r2SCAN+rVV10 gives Mg4MnS5 (I-4) a maximum on-site magnetic moment of 4.22 μ_B, a μ0M of 0.00 T and a magnetic energy difference ΔE = E_other − EFM (lowest-energy other order) of -1 meV per magnetic atom. HSE06 gives In substituting for Ga (site 2 of 2) in Ga2Al3BAs6 (Pm) (1 in 4) a theoretical largest spacing between adjacent energy levels near the Fermi level of 1.172 eV and a theoretical HOMO-LUMO gap of 1.172 eV. r2SCAN+rVV10 gives Fm-3m NdSe(100) on Fm-3m Cu(100), fit 4 a W_sep of 1.75 J/m2, a shortest interatomic distance across the interface of 2.68 Å and a CPD of -1.69 eV. HSE06 predicts that sodium oxide (Fm-3m) has an electronic dielectric constant of 2.68, a refraction index of 1.64, a birefringence of 0.000, a reflectance in the transparent region below the gap of 0.058 and a high-frequency polarizability α∞ of 3.56 Å³ per formula unit. r2SCAN gives FeAlSi₂ (Cmce) a bulk elastic modulus of 167 GPa. r2SCAN+rVV10 predicts that a trigonal Mg₃Sb₂(10-11)/hexagonal BN(0001) junction has a W_sep of 0.31 J/m2, a shortest interatomic distance across the interface of 2.61 Å and an interfacial dipole of 0.78 eV. B3LYP gives FrFeF₆ (R-3m) a net magnetic moment μ of 0.38 Bohr magnetons per atom. r2SCAN with the coupling to phonons gives Cd₄InO₅ (I4/m) (spin-orbit: if heavy) a γ (r2SCAN, with SOC correction if any) of 2.36 mJ/(mol K²).